Computed values

With r²SCAN+rVV10 with HSE06 band edges, we obtain for a RuAl(100) (Pm-3m) contact on NaBr(100) (Fm-3m) (remark: this method failed a lab check: a barrier's change between two metals on one substrate) an n-type Schottky barrier of 1.35 eV and a p-type Schottky barrier of 3.99 eV. Calculations on La(111) on LaInO3(100) (orthorhombic perovskite structure) with r²SCAN+rVV10 with HSE06 band edges (remark: the interface didn't stay intact) yield an n-type Schottky barrier of 0.84 eV.